Calculated properties

Hf6RuN (space group P-1) / r2SCAN meta-GGA / first-neighbor distance r(Hf–N) 2.16 Å / first-neighbor distance r(Hf–Ru) 2.57 Å
Mo4Fe3Si5 (space group Amm2) / r2SCAN meta-GGA / modulus of rigidity (G) 129 GPa / Young's modulus E 328 GPa
Zn3BeS4 (space group R3m) / r2SCAN meta-GGA / largest electro-optic tensor element rij 1.47 pm/V / maximum electro-optic figure of merit n³r 18.2 pm/V / maximum n³r/ε with ε along the applied field 2.26 pm/V
SrCuSn4 (space group P2_1/m) / r2SCAN meta-GGA / single-crystal elastic constant C46 0.0 GPa
Ca2Ti6O11N2 (space group Cm) / r2SCAN meta-GGA / atomic volume 12.3 Å³/atom
YZrO3 (space group C2), at 300 K / r2SCAN meta-GGA / 3rd-order/2nd-order force ratio in percent for thermal displacements with classical statistics 15 / percentage contribution of four-phonon processes to the scattering of heat-carrying phonons 13 / percentage of lattice thermal conductivity from wave-like tunnelling 29
BaCuAuP4 (space group Fdd2) / DFT (PBEsol) / calculated band gap Eg 0.21 eV
AlVO3 (space group C2/m), spins parallel / DFT-LDA / max. atomic spin moment ms 1.379 Bohr magnetons
cubic TiRu(100)/ferroelectric orthorhombic HfO2(100) interface / r2SCAN+rVV10 (remark: this method failed a lab check: work of separation) / ideal work of separation (W_sep) 2.41 J/m²
Sc3AlB4 (space group P-6m2) / r2SCAN meta-GGA / total magnetic moment per atom 0.00 μ_B/atom
AgScSbS4 (space group Imma) / r2SCAN meta-GGA / Ag 4d orbital occupancy per atom 9.8 / silver 4d band centre (filled states only, Fermi level at zero) -3.38 eV / Sc 3d orbital occupancy per atom 1.6 / Sb 5s orbital occupancy per atom 1.7 / antimony 5s band centre (filled states only, Fermi level at zero) -9.21 eV / Sb 5p orbital occupancy per atom 2.3
MnSO3 (space group R-3), at 300 K / r2SCAN+U / κ_lat 2.4 W/m-K / isotopically pure lattice thermal conductivity 2.4 W/m-K / κL at 100 nm grain size 2.0 W/m-K / thermal diffusivity due to phonons 1.0 mm²/s / CV per unit volume 2.32 MJ/(m³ K) / heat-capacity-weighted anharmonic linewidth-to-frequency ratio in percent 2.9
Cu2AuZn (space group Pmm2) / r2SCAN meta-GGA / Cu 3d orbital occupancy per atom 9.8 / copper 3d band centre (filled states only, Fermi level at zero) -2.97 eV / Au 5d orbital occupancy per atom 9.8 / gold 5d band centre (filled states only, Fermi level at zero) -5.18 eV / Zn 3d orbital occupancy per atom 10 / zinc 3d band centre (filled states only, Fermi level at zero) -7.82 eV
CaBi2B4O10 (space group P-1) / r2SCAN + SOC / Eg (r2SCAN+SOC) 3.47 eV
orthorhombic BaI2(100)/cubic LaAlO3(100) interface / r2SCAN+rVV10 / ideal work of separation (W_sep) 0.734 J/m² / shortest interfacial contact distance 2.37 Å / interface dipole 1.18 eV
LaTiVN4 (space group P21/c) / r2SCAN meta-GGA / total magnetic moment per atom 0.00 μ_B/atom
HfCo6Zn5(010) (space group Cmmm), 12.2 Å film / r2SCAN meta-GGA (remark: doubtful: it includes the strain energy of another functional's geometry) / surface energy per unit area 2.04 J/m²
BaMn2(P2O7)2 (space group P-1) / r2SCAN+U / first-order pressure coefficient of the electronic gap 14.9 meV/GPa / calculated band gap volume deformation potential -0.82 eV / calculated direct band gap deformation potential ∂Eg,dir/∂ln V -0.90 eV / normalized volume derivative of the magnetic moment, (V/M)(dM/dV) 0.09 / bulk modulus B 55.2 GPa
MnHfF6 (space group R-3) / r2SCAN+U / K/μ 0.48 / longitudinal sound velocity 2.57 km s⁻¹ / shear wave velocity 1.91 km s⁻¹ / Debye-averaged speed of sound 2.06 km s⁻¹ / Debye temperature 242 K / minimum lattice thermal conductivity 0.56 W/m-K
P-6m2 WN(0001) on I4/mmm Ba2ZrS4(001) / r2SCAN+rVV10 (remark: this method failed a lab check: work of separation) / ideal work of separation (W_sep) 2.04 J/m²
CuBC4N4 (space group P-43m) / HSE06 hybrid DFT / calculated band gap Eg 4.83 eV
C17H14FNO3 (space group P21) / HSE06 hybrid DFT / calculated smallest direct gap 5.06 eV / calculated E_gap with SO coupling 5.06 eV
Pd3Te (space group I-4) / r2SCAN meta-GGA / Drude plasma energy ħΩ_p 2.10 eV / square root of the mean-square Fermi velocity 2.92 ×10⁵ m/s / resistivity–mean free path product (ρλ) 35.8 ×10⁻¹⁶ Ω m² / ωp,min 1.83 eV / largest principal plasma frequency 2.57 eV / resistivity–mean free path product along the best axis 24.4 ×10⁻¹⁶ Ω m²
BeSiAsP (space group Cc), Ni on Si's site / r2SCAN, against HSE06's band edges / donor level below the CBM 1.49 eV / acceptor CTL w.r.t. VBM 0.63 eV / depth ΔE of the deepest defect level from the closer of Ec and Ev 0.63 eV